CuAsTe (C2/m, #12)
functional: r2SCAN
Re ε_r at 633 nm wavelength: 3.2
dielectric loss factor ε″ at 633 nm wavelength: 14

Sr2Pt4CuSn3 (P-4m2, #115)
functional: r2SCAN
Re ε_r at 633 nm wavelength: -5.6
dielectric loss factor ε″ at 633 nm wavelength: 9.7

PtAuSe4 (C2/m, #12)
functional: r2SCAN+rVV10
Re ε_r at 633 nm wavelength: -7.6
dielectric loss factor ε″ at 633 nm wavelength: 23

Mg5Sn2Ge2 (Cmce)
functional: r2SCAN
Re ε_r at 633 nm wavelength: -2.4
dielectric loss factor ε″ at 633 nm wavelength: 36

YTi2Ge2 (I4/mmm, #139)
functional: r2SCAN
Re ε_r at 633 nm wavelength: 8.0
dielectric loss factor ε″ at 633 nm wavelength: 19

LaAu4Cd2 (I4/mmm, #139)
functional: r2SCAN
Re ε_r at 633 nm wavelength: -5.4
dielectric loss factor ε″ at 633 nm wavelength: 22

CaYPd8B2 (P6/mmm, #191)
functional: r2SCAN
Re ε_r at 633 nm wavelength: -7.4
dielectric loss factor ε″ at 633 nm wavelength: 20

NiPd3Te8 (C2/m)
functional: r2SCAN+rVV10
Re ε_r at 633 nm wavelength: -21
dielectric loss factor ε″ at 633 nm wavelength: 21

ScMg2Ag (Cmcm, #63)
functional: r2SCAN
Re ε_r at 633 nm wavelength: -12
dielectric loss factor ε″ at 633 nm wavelength: 14

La5Au2Si2 (Cmce, #64)
functional: r2SCAN
Re ε_r at 633 nm wavelength: -3.8
dielectric loss factor ε″ at 633 nm wavelength: 14

Sr2Pd4GaSi3 (P-4m2, #115)
functional: r2SCAN
Re ε_r at 633 nm wavelength: -13
dielectric loss factor ε″ at 633 nm wavelength: 14

Ag2Ga3Al4 (C2/m)
functional: r2SCAN
Re ε_r at 633 nm wavelength: -35
dielectric loss factor ε″ at 633 nm wavelength: 26

LaNi2Si2 (I4/mmm, #139)
functional: r2SCAN
Re ε_r at 633 nm wavelength: 3.6
dielectric loss factor ε″ at 633 nm wavelength: 12

Zr4CuAl2 (I4mm, #107)
functional: r2SCAN
Re ε_r at 633 nm wavelength: -3.7
dielectric loss factor ε″ at 633 nm wavelength: 17

Nb4AuAl (Cmmm, #65)
functional: r2SCAN
Re ε_r at 633 nm wavelength: -5.3
dielectric loss factor ε″ at 633 nm wavelength: 22

PdPt8Al2 (C2/m, #12)
functional: r2SCAN
Re ε_r at 633 nm wavelength: -13
dielectric loss factor ε″ at 633 nm wavelength: 23